DFT results

BiO6Sr4 (space group R-3c); DFT (r2SCAN); conventional cell volume (hexagonal axes, Z = 6): 1090 Å³; volume per atom: 16.51 Å³
AlAs3In3Sb (space group Pmm2); DFT-PBEsol; cell volume V: 226.6 Å³; number of formula units Z: 1; volume per atom: 28.32 Å³